Within HSE, monoclinic ordered Cd0.6Zn0.4Se (Cm, monoclinic) is found to have a cell volume V (20 atoms) of 530.1 Å³ and a volume per atom of 26.50 Å³.
Mg2PtAg (P4/mmm) was studied in HSE, where its cell volume V equals 67.89 Å³ and its number of formula units Z equals 1.
monoclinic NaSO2Br (P21/m, monoclinic) was studied in GGA-PBEsol, where its cell volume V equals 208.5 Å³ and its number of formula units Z equals 2.
Within r²SCAN, Ti2Nb3W5Si8N22 (P-6m2) is found to have a cell volume V (Z = 1) of 415.6 Å³ and a volume per atom of 10.39 Å³.
tetragonal Rb2MnI4 (I4/mmm, tetragonal) was studied in r²SCAN, where its cell volume V (14 atoms) equals 607.8 Å³.
Within r²SCAN, WPd9Cu2 (P4/mmm) is found to have a cell volume V (12 atoms) of 173.0 Å³.
rhombohedral BaPtAl2 (R-3m, rhombohedral) was studied in r²SCAN, where its cell volume V (hexagonal axes) equals 299.6 Å³, its number of atoms in the cell equals 12 and its volume per atom equals 24.97 Å³.
Within SOGGA, orthorhombic ordered Sn0.2Ge0.6Si0.2 (Imm2, orthorhombic) is found to have a cell volume V of 480.4 Å³, a number of atoms in the cell of 20 and a volume per atom of 24.02 Å³.